| crystal | symmetry | method | remark | result |
|---|---|---|---|---|
| WNbS$_{4}$ | P$\bar{6}$m2, #187 | rev-vdW-DF2 | - | unit-cell volume 111.5 Å³; number of formula units Z 1 |
| hexagonal GeSb$_{2}$Te$_{4}$ | R$\bar{3}$m, #166 | r2SCAN+rVV10 | - | unit-cell volume (hexagonal axes) 650.2 Å³; number of atoms in the cell 21 |
| AgAlS$_{2}$ | C2, #5 | DFT (LDA) | doubtful: it relaxed to a cell whose proportions differ from the given one's by over 8% | unit-cell volume (Z = 4) 322.9 Å³ |
| LiFeSbO$_{4}$ | Imma, #74 | PBE+U | - | unit-cell volume 340.2 Å³; number of formula units Z 4; volume per atom 12.15 Å³ |
| ordered ScNiGe$_{0.5}$Si$_{0.5}$ | P$\bar{6}$m2, #187 | DFT (PBEsol) | - | unit-cell volume (6 atoms) 89.12 Å³ |
| NbNi$_{2}$Si$_{2}$ | I4/mmm, #139 | HSEsol | - | unit-cell volume (10 atoms) 124.0 Å³ |
| Ba$_{4}$Ca$_{2}$HfO$_{8}$ | I4/mmm, #139 | hybrid DFT (HSE06) | - | unit-cell volume 568.6 Å³; number of formula units Z 2; volume per atom 18.95 Å³ |
| Cs$_{2}$LiAuF$_{6}$ | I4/mmm, #139 | MACE-MPA-0 (machine-learned potential) | - | unit-cell volume 390.9 Å³; number of formula units Z 2; volume per atom 19.54 Å³ |
| Sb$_{2}$O$_{2}$Te | Fmm2, #42 | DFT (r2SCAN) | - | unit-cell volume (20 atoms) 457.4 Å³ |
| PbBr$_{2}$ | P3m1, #156 | DFT (LDA) | - | unit-cell volume (9 atoms) 294.3 Å³ |
| ZrIr | Pmma | MACE-MPA-0 (machine-learned potential) | - | unit-cell volume 72.42 Å³; number of atoms in the cell 4 |
| Sn$_{3}$Se$_{2}$S$_{4}$ | P$\bar{1}$, #2 | PBE+D3(BJ) | - | unit-cell volume 211.5 Å³; number of formula units Z 1; volume per atom 23.50 Å³ |